At the r2SCAN+U level, the cesium sodium plutonium bromide Cs2NaPuBr5 (Cmc2_1) shows an electrons per atom (filled shells, Cs 5p) of 6.0, a band centre from the valence band top (filled shells, Cs 5p) of -10.27 eV, an electrons per atom (filled shells, Pu 6d) of 1.1, an electrons per atom (filled shells, Pu 5f) of 6.0, a band centre from the valence band top (filled shells, Pu 5f) of -0.41 eV and an electrons per atom (filled shells, Br 4p) of 5.6.
According to r²SCAN, the platinum scandium tantalum oxide PtScTaO6 (P4_2nm) has an electrons per atom (filled shells, Pt 5d) of 7.6, a band centre from the valence band top (filled shells, Pt 5d) of -3.69 eV, an electrons per atom (filled shells, Sc 3d) of 1.1, a band centre from the valence band top (filled shells, Sc 3d) of -3.70 eV, an electrons per atom (filled shells, Ta 5d) of 2.3 and a band centre from the valence band top (filled shells, Ta 5d) of -4.57 eV.
According to r2SCAN+U, the cobalt tin fluoride CoSnF4 (C2) has an electrons per atom (filled shells, F 2p) of 5.7 and a band centre from the valence band top (filled shells, F 2p) of -4.31 eV.
According to r²SCAN, the magnesium manganese nitride Mg4MnN4 (P-1) has an electrons per atom (filled shells, Mn 3d) of 5.1, a band centre from the valence band top (filled shells, Mn 3d) of -3.89 eV, an electrons per atom (filled shells, N 2p) of 4.8 and a band centre from the valence band top (filled shells, N 2p) of -3.69 eV.
At the r²SCAN level, intermetallic Np2Rh3Pt3 (Pmmm) shows an electrons per atom (filled shells, Pt 5d) of 8.8 and a band centre from the Fermi level (filled shells, Pt 5d) of -3.48 eV.
According to r2SCAN+rVV10, the cesium protactinium uranium sulfide Cs3Pa3US8 (R-3m) has an electrons per atom (filled shells, U 5f) of 3.0, a band centre from the Fermi level (filled shells, U 5f) of -0.79 eV, an electrons per atom (filled shells, S 3p) of 4.6 and a band centre from the Fermi level (filled shells, S 3p) of -3.95 eV.
According to r²SCAN, ilmenite NaBiO3 (R-3) has an electrons per atom (filled shells, Bi 6s) of 1.0, a band centre from the valence band top (filled shells, Bi 6s) of -8.06 eV, an electrons per atom (filled shells, Bi 6p) of 1.1, a band centre from the valence band top (filled shells, Bi 6p) of -3.17 eV, an electrons per atom (filled shells, O 2p) of 5.0 and a band centre from the valence band top (filled shells, O 2p) of -1.26 eV.
According to r2SCAN+rVV10, C6H6CdINO3 (P-1) has an electrons per atom (filled shells, N 2p) of 3.7, a band centre from the valence band top (filled shells, N 2p) of -4.36 eV, an electrons per atom (filled shells, H 1s) of 0.6, a band centre from the valence band top (filled shells, H 1s) of -6.10 eV, an electrons per atom (filled shells, Cd 4d) of 10 and a band centre from the valence band top (filled shells, Cd 4d) of -6.59 eV.
According to r2SCAN+rVV10, BaSbAs (Amm2) has an electrons per atom (filled shells, Ba 5p) of 6.0, a band centre from the Fermi level (filled shells, Ba 5p) of -13.37 eV, an electrons per atom (filled shells, Sb 5s) of 1.8, a band centre from the Fermi level (filled shells, Sb 5s) of -8.68 eV, an electrons per atom (filled shells, Sb 5p) of 3.7 and a band centre from the Fermi level (filled shells, Sb 5p) of -2.03 eV.
According to r2SCAN+rVV10, C15H15Cl2N5OPd (P-1) has an electrons per atom (filled shells, N 2p) of 3.4, a band centre from the valence band top (filled shells, N 2p) of -4.52 eV, an electrons per atom (filled shells, H 1s) of 0.6, a band centre from the valence band top (filled shells, H 1s) of -5.67 eV, an electrons per atom (filled shells, Cl 3p) of 5.5 and a band centre from the valence band top (filled shells, Cl 3p) of -1.59 eV.
According to r²SCAN, the gadolinium indium oxide Gd3InO6 (R-3) has an electrons per atom (filled shells, Gd 5d) of 1.2, a band centre from the valence band top (filled shells, Gd 5d) of -2.05 eV, an electrons per atom (filled shells, Gd 4f) of 7.1, a band centre from the valence band top (filled shells, Gd 4f) of -1.96 eV, an electrons per atom (filled shells, In 5s) of 0.6 and a band centre from the valence band top (filled shells, In 5s) of -4.99 eV.
According to r²SCAN, the potassium thallium fluoride KTlF3 (P-1) has an electrons per atom (filled shells, F 2p) of 5.7 and a band centre from the valence band top (filled shells, F 2p) of -2.65 eV.
According to r²SCAN, the zirconium platinum germanide Zr2Pt9Ge (P4/mmm) has an electrons per atom (filled shells, Zr 4d) of 2.9, a band centre from the Fermi level (filled shells, Zr 4d) of -4.07 eV, an electrons per atom (filled shells, Pt 5d) of 9.0, a band centre from the Fermi level (filled shells, Pt 5d) of -3.76 eV, an electrons per atom (filled shells, Ge 4s) of 1.6 and a band centre from the Fermi level (filled shells, Ge 4s) of -9.24 eV.
According to r²SCAN, intermetallic Ba2Pd7In12 (P-6) has an electrons per atom (filled shells, In 5p) of 2.1 and a band centre from the Fermi level (filled shells, In 5p) of -3.18 eV.
According to r2SCAN+U, the silver copper plutonium oxide Ag3Cu2PuO6 (C2/m) has an electrons per atom (filled shells, Ag 4d) of 9.7, a band centre from the valence band top (filled shells, Ag 4d) of -3.54 eV, an electrons per atom (filled shells, Cu 3d) of 9.2, a band centre from the valence band top (filled shells, Cu 3d) of -2.34 eV, an electrons per atom (filled shells, Pu 6d) of 1.6 and a band centre from the valence band top (filled shells, Pu 6d) of -4.80 eV.
At the r2SCAN+rVV10 level, rhodium(III) iodide (C2/m) shows an electrons per atom (filled shells, Rh 4d) of 8.0, a band centre from the valence band top (filled shells, Rh 4d) of -2.33 eV, an electrons per atom (filled shells, I 5p) of 5.1 and a band centre from the valence band top (filled shells, I 5p) of -2.54 eV.
According to r²SCAN, MgSi23 (Pm-3n) has an electrons per atom (filled shells, Si 3p) of 2.8 and a band centre from the Fermi level (filled shells, Si 3p) of -4.14 eV.
At the r2SCAN+rVV10 level, InSbSeS2 (P2_1/m) shows an electrons per atom (filled shells, Se 4p) of 4.5, a band centre from the valence band top (filled shells, Se 4p) of -1.79 eV, an electrons per atom (filled shells, S 3p) of 4.6 and a band centre from the valence band top (filled shells, S 3p) of -2.82 eV.
At the r²SCAN level, intermetallic Ti4PdPt (P4/mmm) shows an electrons per atom (filled shells, Ti 3d) of 2.9, a band centre from the Fermi level (filled shells, Ti 3d) of -1.67 eV, an electrons per atom (filled shells, Pd 4d) of 9.2, a band centre from the Fermi level (filled shells, Pd 4d) of -4.08 eV, an electrons per atom (filled shells, Pt 5d) of 8.9 and a band centre from the Fermi level (filled shells, Pt 5d) of -4.35 eV.
At the r²SCAN level, intermetallic Ag4ZnAl2 (R-3m) shows an electrons per atom (filled shells, Ag 4d) of 9.8, a band centre from the Fermi level (filled shells, Ag 4d) of -5.58 eV, an electrons per atom (filled shells, Zn 3d) of 10, a band centre from the Fermi level (filled shells, Zn 3d) of -8.02 eV, an electrons per atom (filled shells, Al 3p) of 2.8 and a band centre from the Fermi level (filled shells, Al 3p) of -3.37 eV.
According to r²SCAN, NaLa(CO3)2 (Pmc21) has an electrons per atom (filled shells, La 5d) of 1.1, a band centre from the valence band top (filled shells, La 5d) of -3.70 eV, an electrons per atom (filled shells, La 4f) of 0.2, a band centre from the valence band top (filled shells, La 4f) of -2.25 eV, an electrons per atom (filled shells, C 2p) of 1.4 and a band centre from the valence band top (filled shells, C 2p) of -5.91 eV.
According to r²SCAN, intermetallic ScFe4Zn (F-43m) has an electrons per atom (filled shells, Sc 3d) of 2.1, a band centre from the Fermi level (filled shells, Sc 3d) of -1.97 eV, an electrons per atom (filled shells, Fe 3d) of 6.8, a band centre from the Fermi level (filled shells, Fe 3d) of -2.44 eV, an electrons per atom (filled shells, Zn 3d) of 10 and a band centre from the Fermi level (filled shells, Zn 3d) of -7.21 eV.
According to r²SCAN, ordered Cs0.5Li0.5ReO4 (P-3m1) has an electrons per atom (filled shells, Cs 5p) of 6.0, a band centre from the valence band top (filled shells, Cs 5p) of -5.26 eV, an electrons per atom (filled shells, Re 5d) of 3.9, a band centre from the valence band top (filled shells, Re 5d) of -3.93 eV, an electrons per atom (filled shells, O 2p) of 4.7 and a band centre from the valence band top (filled shells, O 2p) of -1.79 eV.
At the r²SCAN level, intermetallic YZrW4 (F-43m) shows an electrons per atom (filled shells, Y 4d) of 2.2, a band centre from the Fermi level (filled shells, Y 4d) of -1.60 eV, an electrons per atom (filled shells, Zr 4d) of 2.9, a band centre from the Fermi level (filled shells, Zr 4d) of -1.36 eV, an electrons per atom (filled shells, W 5d) of 5.0 and a band centre from the Fermi level (filled shells, W 5d) of -1.96 eV.
At the r²SCAN level, Zn2Pt3O8 (C2/m) shows an electrons per atom (filled shells, Zn 3d) of 9.9, a band centre from the valence band top (filled shells, Zn 3d) of -5.50 eV, an electrons per atom (filled shells, Pt 5d) of 7.6, a band centre from the valence band top (filled shells, Pt 5d) of -4.03 eV, an electrons per atom (filled shells, O 2p) of 5.0 and a band centre from the valence band top (filled shells, O 2p) of -4.34 eV.
At the r2SCAN+rVV10 level, C9H7BN10 (P-1) shows an electrons per atom (filled shells, N 2p) of 3.2 and a band centre from the valence band top (filled shells, N 2p) of -4.66 eV.
At the r2SCAN+rVV10 level, Tl2TcCl4F2 (C2/m) shows an electrons per atom (filled shells, Cl 3p) of 5.3, a band centre from the valence band top (filled shells, Cl 3p) of -2.48 eV, an electrons per atom (filled shells, F 2p) of 5.6 and a band centre from the valence band top (filled shells, F 2p) of -3.85 eV.
According to r²SCAN, intermetallic Sr3Cu4Au2 (C2/m) has an electrons per atom (filled shells, Cu 3d) of 9.9, a band centre from the Fermi level (filled shells, Cu 3d) of -2.79 eV, an electrons per atom (filled shells, Au 5d) of 9.8 and a band centre from the Fermi level (filled shells, Au 5d) of -4.97 eV.
At the r2SCAN+U level, bismuth nickel manganese oxide (R3) shows an electrons per atom (filled shells, Mn 3d) of 4.8, a band centre from the valence band top (filled shells, Mn 3d) of -4.19 eV, an electrons per atom (filled shells, O 2p) of 5.0 and a band centre from the valence band top (filled shells, O 2p) of -3.01 eV.
At the r²SCAN level, intermetallic LaScHfIr2 (I-4m2) shows an electrons per atom (filled shells, La 5d) of 2.1, a band centre from the Fermi level (filled shells, La 5d) of -2.55 eV, an electrons per atom (filled shells, La 4f) of 0.2, a band centre from the Fermi level (filled shells, La 4f) of -2.18 eV, an electrons per atom (filled shells, Sc 3d) of 1.8 and a band centre from the Fermi level (filled shells, Sc 3d) of -2.35 eV.
At the r2SCAN+rVV10 level, the thallium neptunium tin telluride Tl3NpSn2Te6 (C2/m) shows an electrons per atom (filled shells, Sn 5s) of 1.8, a band centre from the Fermi level (filled shells, Sn 5s) of -5.79 eV, an electrons per atom (filled shells, Sn 5p) of 2.0, an electrons per atom (filled shells, Te 5s) of 1.7, a band centre from the Fermi level (filled shells, Te 5s) of -10.75 eV and an electrons per atom (filled shells, Te 5p) of 4.3.
At the r²SCAN level, intermetallic Pd2AuZn5 (I4/mmm) shows an electrons per atom (filled shells, Pd 4d) of 9.6, a band centre from the Fermi level (filled shells, Pd 4d) of -3.31 eV, an electrons per atom (filled shells, Au 5d) of 9.8, a band centre from the Fermi level (filled shells, Au 5d) of -5.34 eV, an electrons per atom (filled shells, Zn 3d) of 10 and a band centre from the Fermi level (filled shells, Zn 3d) of -7.72 eV.